Simulation summary

Within r²SCAN, RuAuZn (P4/nmm) is found to have an interband ε2 (3 eV) of 19 and an interband ε2 (5 eV) of 7.0.
Within r²SCAN, Sc5Re2C7 (Cmmm) is found to have an interband ε2 (0.5 eV) of 25, an interband ε2 (0.75 eV) of 19, an interband ε2 (1 eV) of 17, an interband ε2 (1.25 eV) of 16, an interband ε2 (1.5 eV) of 15 and an interband ε2 (2 eV) of 15.
Sc4Pt2ZnGa (R-3m) was studied in r²SCAN, where its interband ε2 (0.5 eV) equals 81, its interband ε2 (0.75 eV) equals 49, its interband ε2 (1 eV) equals 18, its interband ε2 (1.25 eV) equals 11, its interband ε2 (1.5 eV) equals 9.2 and its interband ε2 (2 eV) equals 6.1.
Ca5InAl5 (P-6m2) was studied in r²SCAN, where its interband ε2 (3 eV) equals 11 and its interband ε2 (5 eV) equals 4.2.
Ca2PtSi2 (C2/m) was studied in r²SCAN, where its interband ε2 (0.5 eV) equals 36, its interband ε2 (0.75 eV) equals 22, its interband ε2 (1 eV) equals 14, its interband ε2 (1.25 eV) equals 12, its interband ε2 (1.5 eV) equals 11 and its interband ε2 (2 eV) equals 12.
Ca3BiTe4 (I4/mmm) was studied in r²SCAN+rVV10, where its interband ε2 (3 eV) equals 3.8 and its interband ε2 (5 eV) equals 8.2.
MnCoAl2 (P4/mmm) was studied in r²SCAN, where its interband ε2 (0.5 eV) equals 28, its interband ε2 (0.75 eV) equals 23, its interband ε2 (1 eV) equals 25, its interband ε2 (1.25 eV) equals 22, its interband ε2 (1.5 eV) equals 18 and its interband ε2 (2 eV) equals 14.
AgAu6Zn6 (P6/mmm) was studied in r²SCAN, where its interband ε2 (0.5 eV) equals 93, its interband ε2 (0.75 eV) equals 51, its interband ε2 (1 eV) equals 47, its interband ε2 (1.25 eV) equals 26, its interband ε2 (1.5 eV) equals 26 and its interband ε2 (2 eV) equals 17.
CaCuAl (Pnma) was studied in r²SCAN, where its interband ε2 (3 eV) equals 8.0 and its interband ε2 (5 eV) equals 4.2.
BaGaBi3 (Pmn21) was studied in r²SCAN+rVV10, where its interband ε2 (3 eV) equals 15 and its interband ε2 (5 eV) equals 5.8.